Task: estimate the SevenNet-l3i5 (machine-learned potential) result for CrCoGe (P6_3/mmc).
Answer: unit cell volume (6 atoms) 74.35 Å³ and volume per atom 12.39 Å³

Q: What does r2SCAN+rVV10 give for La2Sn2O5 (P-4m2)?
A: The volume of the unit cell is 162.6 Å³, the number of formula units Z is 1 and the volume per atom is 18.07 Å³.

Q: What does r2SCAN give for Ca2NiN2 (I4/mmm)?
A: The volume of the unit cell is 153.0 Å³ and the number of formula units Z is 2.

Q: What does PET-OMat-S+D3(BJ) (machine-learned potential) give for cubic Na3Sb?
A: The cell volume (16 atoms) is 397.3 Å³.

Task: estimate the r2SCAN+D4 result for LaSiC6 (P2/m).
Answer: unit cell volume (Z = 4) 389.8 Å³ and volume per atom 12.18 Å³

Q: What does PBE+D3(BJ) give for fcc Cs?
A: The unit cell volume (4 atoms) is 465.9 Å³.

Q: What does PBE give for Y2Sc2BN5 (I4/mmm)?
A: The volume of the unit cell (Z = 2) is 250.2 Å³.

Task: estimate the LAK result for HfGeO4 (Cmmm).
Answer: unit cell volume (12 atoms) 133.5 Å³